- MoRuGe (P-6m2), (11-20) slab, 6.3 Å thin film: PBEsol+DMFT electronic heat capacity coefficient 7.944 mJ/(mol K²)
- Ni4S (P-421c): PBEsol+DMFT electronic heat capacity coefficient 16.440 mJ/(mol K²)